{"formula": "Ba6HfO8", "sg": "Fm-3m, #225", "xc": "DFT-r2SCAN", "total spin moment per formula unit [μB]": 0.00}
{"formula": "K3NbO3(O2)", "sg": "Pnma, #62", "xc": "DFT-r2SCAN", "total magnetic moment [μB/formula unit]": 0.00}
{"formula": "Sr2V3O9", "sg": "Cc, #9", "xc": "r2SCAN+U", "magnetic moment [μB per formula unit]": 0.00}
{"formula": "TlCrTeO6", "sg": "P-31c", "xc": "r2SCAN+U", "net magnetic moment [μB/formula unit]": 0.00}
{"formula": "Rb2CuMnCl6", "sg": "P4_2/mnm, #136", "xc": "DFT-PBE", "total spin moment [μB/formula unit]": 4.0}
{"formula": "Ca2ZrO4", "sg": "C2/m, #12", "xc": "DFT-r2SCAN", "total spin moment [μB per formula unit]": 0.00}
{"formula": "Er2TiS5", "sg": "Pbam, #55", "xc": "r2SCAN+rVV10", "remark": "4f moments left out", "magnetic moment [μB per formula unit]": 0.00}
{"formula": "MnFeAlSn", "sg": "I-4m2, #119", "xc": "DFT-r2SCAN", "net magnetic moment [μB per formula unit]": 0.00}
{"formula": "HfVO3", "sg": "Cmcm", "xc": "r2SCAN+U", "magnetic moment [μB/formula unit]": 0.00}
{"formula": "CuNi5Se8", "sg": "F-43m", "xc": "DFT-r2SCAN", "total magnetic moment [μB/formula unit]": 1.5}
{"formula": "MnCo4Ni4", "sg": "I4/mmm, #139", "xc": "WC", "magnetic moment [μB/formula unit]": 12.24}
{"formula": "IrTcF8", "sg": "C2/c, #15", "xc": "DFT-r2SCAN", "magnetic moment [μB/formula unit]": 0.00}
{"formula": "zinc-blende GeSi", "sg": "F-43m", "xc": "DFT-r2SCAN", "net magnetic moment per f.u. [μB]": 0.00}
{"formula": "PbFe2HfO6", "sg": "R3, #146", "xc": "TPSS", "total spin moment [μB per formula unit]": 0.00}
{"formula": "Cs2MgPb", "sg": "Cmcm, #63", "xc": "DFT-r2SCAN", "magnetic moment per formula unit [μB]": 0.00}
{"formula": "Li3Te2", "sg": "C2/m, #12", "xc": "DFT-r2SCAN", "total spin moment [μB/formula unit]": 0.00}